Calculated properties

crystal, space group, case, method, remark, result
orthorhombic lithium ozonide, Imm2, -, DFT (r2SCAN), -, mean Bader basin volume (Li) 3.3 Å³; mean Bader basin volume (O) 11.9 Å³
Cs2Pd3Po4, Fmmm, -, r2SCAN+rVV10, -, nearest neighbours (Pd–Po) 2.71 Å; nearest neighbours (Cs–Cs) 3.96 Å
orthorhombic MgSb, Pbca, -, r2SCAN+rVV10, -, calculated least direct gap 0.75 eV; calculated band gap with spin-orbit coupling 0.49 eV
orthorhombic BaAl₂Se₂Te₂, Cccm, uniaxial strain ∥ [100]: -1%, DFT (r2SCAN), without LO-TO splitting, highest zone-center phonon 406 cm⁻¹